Computed values

Ra₂MgPoO₆ (Fm3̄m) | r2SCAN meta-GGA | average electron effective mass: 0.26 m_0